We ran r2SCAN meta-GGA on Cr1 Ir1 Rh2 (P4/mmm) and found that its electronic DOS at the Fermi energy is 0.90 per eV per atom. We ran r2SCAN meta-GGA on CoPd6Cu (Fm-3m) and found that its electronic DOS at the Fermi energy is 1.13 per eV per atom. We ran r2SCAN meta-GGA on Al1 Fe2 Ga1 (I4/mmm) and found that its electronic DOS at the Fermi energy is 0.38 per eV per atom. We ran r2SCAN meta-GGA on Cu2 Y6 Zn1 (Immm) and found that its electronic DOS at the Fermi energy is 0.82 per eV per atom.